Task: estimate the r2SCAN meta-GGA result for the (10-10) face of strontium phosphide (#164) (film thickness 8.8 Å).
Answer: surface EA 3.02 eV

Q: What does r2SCAN meta-GGA give for the (111) surface of Bi2O2(SeO4) (Ccce) (ending in O over 2 Bi, from the bulk band edges)?
A: The surface EA is 3.68 eV.

Q: What does r2SCAN meta-GGA give for the (1 0 0) face of ordered Ga0.5Al0.5P (#115) (outermost layer GaP, subsurface AlP, from the bulk band edges)?
A: The surface EA is 3.92 eV.

Task: estimate the HSE06 hybrid DFT result for the (1 0 0) face of zinc blende cadmium sulfide (outermost layer a half layer of Cd, subsurface S, from the bulk band edges).
Answer: surface EA 4.07 eV
In experiments on CdS (P63mc), the surface electron affinity is 4.5 eV (approximate value).

Q: What does r2SCAN meta-GGA give for the (0 0 1) face of Bi4FeS7 (#12) (outermost layer S, subsurface Bi, from the bulk band edges)?
A: The surface EA is 4.14 eV.

Task: estimate the r2SCAN+U result for the (0 0 1) face of Y2Co(SO4)2(TeO3)2 (#2) (outermost layer a half layer of Co, subsurface O, from the bulk band edges).
Answer: surface EA 2.37 eV

Q: What does HSE06 hybrid DFT give for the (1 1 0) face of ordered Sn0.5Ge0.5O2 (#65) (outermost layer O, subsurface Sn, from the bulk band edges)?
A: The surface EA is 6.45 eV.

Task: estimate the HSE06 hybrid DFT result for the (0 1 0) face of silver dimolybdate (#2) (outermost layer O, subsurface O and Ag, from the bulk band edges).
Answer: surface EA 4.96 eV